* trigonal Zr3TeBr7 (P3m1): r2SCAN+rVV10 calculated Eg^dir 0.83 eV, bandgap calculated with spin–orbit coupling (SOC) 0.68 eV
* monoclinic Li2CePuCl8 (P2/m): HSE06 hybrid DFT calculated Eg^dir 3.63 eV
* hexagonal Ag3ScF6 (P6322): HSE06 hybrid DFT calculated Eg^dir 3.68 eV, bandgap calculated with spin–orbit coupling (SOC) 3.51 eV, calculated lowest direct energy gap with spin–orbit effects 3.53 eV
* triclinic Bi11Co2O20 (P1): HSE06 hybrid DFT calculated Eg^dir 2.23 eV, bandgap calculated with spin–orbit coupling (SOC) 2.24 eV